Calculated properties

Formula & Symmetry & Theory & Remark & Result \\
\hline
SrMgAgSn$_2$ & F222, orthorhombic & HSE06 hybrid DFT & - & volume of the unit cell 534.2 Å³; number of formula units Z 4; volume per atom 26.71 Å³ \\
NiPd$_7$Te & Amm2, orthorhombic & r2SCAN meta-GGA & - & volume of the unit cell (Z = 2) 290.0 Å³ \\
UPdPt$_6$ & P4/mmm, tetragonal & r2SCAN meta-GGA & - & volume of the unit cell 131.1 Å³; number of atoms in the cell 8 \\
Rb$_2$CaMgCl$_6$ & P-3m1, trigonal & r²SCAN+rVV10 & - & volume of the unit cell (10 atoms) 284.3 Å³ \\
Fe$_2$VSe$_4$ & C2/m, monoclinic & r²SCAN+rVV10 & - & volume of the unit cell (14 atoms) 267.8 Å³; volume per atom 19.13 Å³ \\
manganese titanate-I & - & DFT (PBEsol) & not the ground state & volume of the unit cell (hexagonal axes) 316.5 Å³; number of atoms in the cell 30; volume per atom 10.55 Å³ \\
MgHgSeTe & Cm, monoclinic & r2SCAN meta-GGA & - & volume of the unit cell 499.3 Å³; number of formula units Z 4 \\
SbTaBi$_2$I$_2$ & P-6m2, hexagonal & PBE+D3(BJ) & - & volume of the unit cell (6 atoms) 170.5 Å³ \\
Li$_2$CdCoF$_7$ & Ima2, orthorhombic & PBE+U & - & volume of the unit cell (44 atoms) 566.3 Å³; volume per atom 12.87 Å³ \\
Sb$_4$O$_4$TeS & Cmmm, orthorhombic & r2SCAN meta-GGA & - & volume of the unit cell (Z = 2) 349.7 Å³ \\
Cd2SeS & P-4m2 & Stillinger-Weber (force field) & - & volume of the unit cell 104.9 Å³; number of atoms in the cell 4 \\
LaNiO2 & P4/mmm & MACE-MPA-0 (machine-learned potential) & - & volume of the unit cell (4 atoms) 53.37 Å³ \\